Formula  Space group  System  Method  Result
MgZn3S4  Pm  at 300 K  DFT-r2SCAN  frequency below which heat is carried (50%) 45 cm-1; frequency below which heat is carried (90%) 95 cm-1
orthorhombic YLiB$_4$  #65  (201) facet  DFT-r2SCAN  work function 2.62 eV